DFT results

We ran DFT-PBE on MoOs$_{2}$Ir intermetallic (Cmcm, orthorhombic) and found that its unit-cell volume (16 atoms) is 233.8 Å³.